DFT results

At the r2SCAN level, CuFeSe4 (P2/m) shows a field gradient Vzz (Cu) of -0.91 ×10²¹ V/m², a field gradient's asymmetry (Cu) of 0.21, a quadrupole coupling size (Cu) of 4.86 MHz, a highest NQR line (Cu) of 2.45 MHz, a field gradient Vzz (Fe) of -10.6 ×10²¹ V/m² and a field gradient's asymmetry (Fe) of 0.85.
At the r2SCAN level, tetragonal Ga3Ir4La2Ge (P-4m2, #115) shows a field gradient Vzz (La) of -0.42 ×10²¹ V/m², a quadrupole coupling size (La) of 2.11 MHz, a highest NQR line (La) of 0.445 MHz, a field gradient Vzz (Ge) of -2.71 ×10²¹ V/m² and a field gradient's asymmetry (Ge) of 0.00.
At the r2SCAN level, tetragonal In3TiSc12 (P4/mmm, #123) shows a field gradient Vzz (Ti) of -1.84 ×10²¹ V/m², a field gradient's asymmetry (Ti) of 0.00, a quadrupole coupling size (Ti) of 11.0 MHz and a highest NQR line (Ti) of 2.35 MHz.
At the r²SCAN+rVV10 level, orthorhombic ZrCuBa2Se5 (Cmc2_1, #36) shows a field gradient Vzz (Cu) of -2.66 ×10²¹ V/m², a field gradient's asymmetry (Cu) of 0.28, a quadrupole coupling size (Cu) of 14.1 MHz, a highest NQR line (Cu) of 7.16 MHz, a field gradient Vzz (Zr) of -5.98 ×10²¹ V/m² and a field gradient's asymmetry (Zr) of 0.35.